{"compound": "Al1 In3 P2 Sb2", "space_group": "Pmm2", "method": "DFT (PBE)", "conventional cell volume (8 atoms) [Å³]": 236.4}
{"compound": "Cd1 S3 Te1 Zn3", "space_group": "Imm2", "method": "DFT (r2SCAN)", "volume of the conventional unit cell (32 atoms) [Å³]": 738.8}
{"compound": "O6 V2 Zn1", "space_group": "Amm2", "method": "MACE-MPA-0+D3(BJ) (machine-learned potential)", "unit cell volume [Å³]": 278.1, "number of formula units Z": 2}
{"compound": "Na2 Te1", "space_group": "P4/nmm", "method": "WC", "cell volume [Å³]": 177.2, "number of atoms in the cell": 6}